{"compound": "Hg7ZnSe3Te5", "space_group": "R3m, #160", "method": "PET-OMAD-S (machine-learned potential)", "volume of the unit cell (hexagonal axes) [Å³]": 1517, "number of formula units Z": 3, "volume per atom [Å³]": 31.59}
{"compound": "RhCo3", "space_group": "P63/mmc, #194", "method": "r²SCAN", "cell volume [Å³]": 93.17, "number of atoms in the cell": 8}
{"compound": "In2Ga2PAs3", "space_group": "P3m1", "method": "r²SCAN", "volume of the unit cell [Å³]": 199.4, "number of formula units Z": 1}
{"compound": "Pt3AgIn2", "space_group": "P4/mmm, #123", "method": "mBEEF", "cell volume V (6 atoms) [Å³]": 100.3}